Calculated properties

Al2Ga2PAs3 (space group Pmm2) by optB88-vdW → unit cell volume 187.0 Å³, number of atoms in the cell 8, volume per atom 23.37 Å³
NiMn2VO6 (space group P1) by r2SCAN+U → cell volume 100.4 Å³, number of atoms in the cell 10, volume per atom 10.04 Å³
Ti2AlC MAX phase by PBE → unit cell volume (Z = 2) 111.9 Å³, volume per atom 13.99 Å³
PbCdSnS3 (space group P3m1) by r²SCAN → conventional cell volume (6 atoms) 142.2 Å³
Fe3CuO (space group Pm-3m) by LDA → unit-cell volume 50.54 Å³, number of atoms in the cell 5
Ga2Se3 (gallium(III) selenide) (space group R-3m) by PBE+D3(BJ) → cell volume V (hexagonal axes) 317.3 Å³, number of formula units Z 3, volume per atom 21.15 Å³
ZrAuAg2 (space group Pmm2) by PET-MAD-S 1.6 (machine-learned potential) (remark: doubtful: it relaxed to a cell whose proportions differ from the given one's by over 8%) → unit-cell volume 74.22 Å³, number of atoms in the cell 4
Rh2Pd3 (space group R-3m) by PET-MAD-S 1.6 (machine-learned potential) → volume of the conventional unit cell (hexagonal axes) 216.2 Å³, number of formula units Z 3
GeSb2SeTe3 (space group R3m) by optB88-vdW → conventional cell volume (hexagonal axes) 663.5 Å³, number of formula units Z 3
ScPdP (space group F-43m) by WC → unit cell volume (12 atoms) 209.3 Å³
BaCaSn2O6 (space group P4/mmm) by PBE → cell volume 143.5 Å³, number of formula units Z 1, volume per atom 14.35 Å³
YScInN3 (space group Imm2) by PET-OMAD-S+D3(BJ) (machine-learned potential) → unit cell volume 148.6 Å³, number of atoms in the cell 12, volume per atom 12.39 Å³
InSiAsS (space group R3m) by r2SCAN+rVV10 → cell volume V (hexagonal axes, 12 atoms) 295.1 Å³
Hf3ZrC (space group Pm-3m) by r²SCAN → cell volume V 94.88 Å³, number of formula units Z 1
Mn6Fe3CoGe6 (space group P312) by PBEsol → cell volume V 201.8 Å³, number of atoms in the cell 16, volume per atom 12.61 Å³
SbAlP2 (space group R3m) by LDA → cell volume (hexagonal axes, 12 atoms) 298.2 Å³
MnPt7 (space group Fm-3m) by r2SCAN+rVV10 → volume of the unit cell (32 atoms) 479.7 Å³
Sc2RuN2O2 (space group P-6m2) by PBEsol → unit cell volume 80.88 Å³, number of formula units Z 1, volume per atom 11.55 Å³
GaAlP2 (space group P-4m2) by LDA → cell volume (4 atoms) 79.64 Å³
Y3Ni2RhIn3 (space group P-62m) by r²SCAN → conventional cell volume (Z = 1) 184.9 Å³, volume per atom 20.54 Å³
MgVF5 (space group C2/c) by MACE-MPA-0 (machine-learned potential) → cell volume V (28 atoms) 362.3 Å³, volume per atom 12.94 Å³
YScCS (space group P-3m1) by PBEsol → unit cell volume (Z = 2) 133.6 Å³, volume per atom 16.70 Å³
Rh2CuIn (space group Fm-3m) by r²SCAN → volume of the conventional unit cell 234.6 Å³, number of atoms in the cell 16, volume per atom 14.66 Å³
LaCu2 (space group I41/amd) by r²SCAN → unit cell volume (Z = 4) 250.2 Å³